At the PBEsol + SOC level, tetragonal Pt5SbY [P4/mmm, no. 123] shows a Tc with μ* = 0.10 of 0.00 K and a Tc with μ* = 0.16 of 0.00 K.

At the DFT-r2SCAN level, tetragonal BaPdRhSn2 [P4/nmm, no. 129] shows a Tc with μ* = 0.10 of 0.16 K and a Tc with μ* = 0.16 of 0.00 K.